## Ba4Pd2Au in I-42d
r2SCAN results
unit cell volume (Z = 4): 969.9 Å³
volume per atom: 34.64 Å³